{"compound": "AuZn3Pt4", "space_group": "Fmm2", "method": "r2SCAN+SOC", "unit-cell volume [Å³]": 477.7, "number of formula units Z": 4}
{"compound": "ScGa2Al3", "space_group": "P-4m2", "method": "HISS", "unit-cell volume [Å³]": 108.2, "number of formula units Z": 1}
{"compound": "GeSn7", "space_group": "P-43m", "method": "PBEsol", "unit-cell volume [Å³]": 264.7, "number of atoms in the cell": 8}
{"compound": "MgLiP", "space_group": "P6_3mc", "method": "LAK", "unit-cell volume [Å³]": 109.1, "number of formula units Z": 2, "volume per atom [Å³]": 18.18}
{"compound": "Cd4MgS5", "space_group": "I-4m2", "method": "LDA", "unit-cell volume (20 atoms) [Å³]": 480.0}
{"compound": "CuBaSF", "space_group": "P4/nmm", "method": "r2SCAN", "unit-cell volume [Å³]": 151.9, "number of formula units Z": 2}
{"compound": "CuMg23Cd7InO32", "space_group": "Cm", "method": "r2SCANh", "unit-cell volume [Å³]": 1623, "number of formula units Z": 2, "volume per atom [Å³]": 12.68}
{"compound": "Mo2W5Ta", "space_group": "I4/mmm", "method": "r2SCAN+SOC", "unit-cell volume (16 atoms) [Å³]": 256.8, "volume per atom [Å³]": 16.05}
{"compound": "CuPt2Pd", "space_group": "P4/mmm", "method": "r2SCAN+SOC", "unit-cell volume [Å³]": 57.23, "number of atoms in the cell": 4}
{"compound": "Pd4Ag3SrO12", "space_group": "Im-3", "method": "r2SCAN", "unit-cell volume (Z = 2) [Å³]": 455.2}
{"compound": "Ta3Ca2RbO10", "space_group": "P4/mmm", "method": "r2SCAN", "unit-cell volume (16 atoms) [Å³]": 230.1}
{"compound": "CuPt2Si", "space_group": "P4/mmm", "method": "MACE-MPA-0 (machine-learned potential)", "unit-cell volume (4 atoms) [Å³]": 55.60}